Simulation summary

At the DFT-PBE level, Ba4Ti3SnO12 (R3m) shows a volume of the unit cell (hexagonal axes) of 827.5 Å³ and a number of formula units Z of 3. At the DFT-PBE level, KAuTe (potassium gold telluride) (Pmc2_1, #26) shows a cell volume (Z = 4) of 418.6 Å³. According to r2SCAN+rVV10, Ag3 Br2 Cl6 Zr1 (C2/m, #12) has a volume of the conventional unit cell of 601.0 Å³ and a number of formula units Z of 2. According to MS-PBEl, YCsO2 (yttrium cesium oxide) (P6_3/mmc, #194) has a volume of the unit cell (8 atoms) of 169.3 Å³ and a volume per atom of 21.16 Å³. According to DFT-r2SCAN, NiSnC (F-43m) has a unit cell volume of 168.8 Å³ and a number of atoms in the cell of 12. At the PBE+D3(BJ) level, zinc-blende GaP (F-43m, #216) shows a cell volume of 164.3 Å³ and a number of atoms in the cell of 8. At the DFT-r2SCAN level, the La-Au-Zn compound LaAu2Zn6 (P4/mmm, #123) shows a cell volume V (9 atoms) of 160.7 Å³ and a volume per atom of 17.86 Å³. According to DFT-r2SCAN, Mg2CdZn3O6 (Pmmm) has a volume of the unit cell (12 atoms) of 123.4 Å³. According to DFT-r2SCAN, the Na-Ga compound NaGa4 (I4/mmm, #139) has a unit cell volume of 195.7 Å³, a number of formula units Z of 2 and a volume per atom of 19.57 Å³. According to DFT-r2SCAN, B1 Na3 O8 P2 (C2/c, #15) has a unit-cell volume (112 atoms) of 1309 Å³. According to DFT-r2SCAN, InAu2Sb (indium gold antimonide) (P4/mmm, #123) has a cell volume (4 atoms) of 92.05 Å³. At the r2SCAN+rVV10 level, Be3 H4 Te5 Zn4 (P1, #1) shows a volume of the conventional unit cell (16 atoms) of 319.4 Å³ and a volume per atom of 19.96 Å³. At the DFT-r2SCAN level, the Hf-Zr-Al compound HfZrAl3 (C2, #5) shows a conventional cell volume of 729.6 Å³ and a number of formula units Z of 8. According to DFT-r2SCAN, LaCu4Fe3O12 (lanthanum copper iron oxide) (Im-3, #204) has a unit cell volume of 398.4 Å³ and a number of formula units Z of 2. According to vdW-DF-C09, zinc-blende GaSb (F-43m, #216) has a unit cell volume (8 atoms) of 234.9 Å³. At the DFT-PBE level, Cd4 O8 Si1 Sn1 (I-4, #82) shows a unit cell volume of 424.1 Å³, a number of atoms in the cell of 28 and a volume per atom of 15.15 Å³. At the DFT-HSE06 level, Ge3 Si1 Sn1 (C2/m, #12) shows a volume of the unit cell of 488.4 Å³ and a number of formula units Z of 4. At the r2SCAN+D3(BJ)-ATM level, C2H4P4 (Cc, #9) shows a unit cell volume of 666.1 Å³, a number of atoms in the cell of 40 and a volume per atom of 16.65 Å³. According to DFT-PBEsol, Mg3TiB8 (magnesium titanium boride) (P6/mmm, #191) has a volume of the conventional unit cell of 109.4 Å³, a number of formula units Z of 1 and a volume per atom of 9.120 Å³. According to EAM (force field), B2 CoTi (Pm-3m) has a unit cell volume of 28.36 Å³, a number of atoms in the cell of 2 and a volume per atom of 14.18 Å³. At the r2SCAN+rVV10 level, Rb2SrZn2S4 (rubidium strontium zinc sulfide) (C2/m, #12) shows a unit-cell volume (Z = 2) of 466.9 Å³. According to GFN1-xTB (tight binding), PtNi3Si4 (platinum nickel silicide) (Cmc2_1, #36) (remark: doubtful: it relaxed to a cell whose proportions differ from the given one's by over 8%) has a unit cell volume (Z = 4) of 467.3 Å³. According to DFT-r2SCAN, TiNbO4 (I-4m2) has a unit cell volume of 148.8 Å³ and a number of formula units Z of 2. At the DFT-r2SCAN level, RuCoNi (C2/m) shows a cell volume V (Z = 4) of 141.6 Å³ and a volume per atom of 11.80 Å³. At the DFT-r2SCAN level, the Mg-Ru compound Mg3Ru (P4/mmm, #123) shows a volume of the unit cell of 71.88 Å³ and a number of formula units Z of 1. At the r2SCAN+U level, MnV3O5 (P-1) shows a cell volume V of 195.1 Å³ and a number of atoms in the cell of 18. At the DFT-PBEsol level, Lu3S4 (lutetium sulfide) (C2/m, #12) shows a volume of the conventional unit cell of 302.8 Å³ and a number of formula units Z of 2. According to r2SCAN+rVV10, Cs2K3TlCl6 (C2/m) has a volume of the unit cell (24 atoms) of 817.4 Å³. At the DFT-HSE06 level, Ca2NbO3 (calcium niobium oxide) (C2/m, #12) shows a unit-cell volume (Z = 2) of 147.0 Å³ and a volume per atom of 12.25 Å³. According to DFT-PBEsol, the Ni-Pd-In compound NiPd3In4 (Im-3m, #229) has a unit cell volume (16 atoms) of 266.5 Å³ and a volume per atom of 16.66 Å³. According to PET-OMAD-S (machine-learned potential), Al2PSb (P3m1) has a unit-cell volume of 97.85 Å³ and a number of atoms in the cell of 4. According to r2SCAN+rVV10, C15H13ClN2S (P-1, #2) has a unit cell volume (Z = 2) of 653.4 Å³.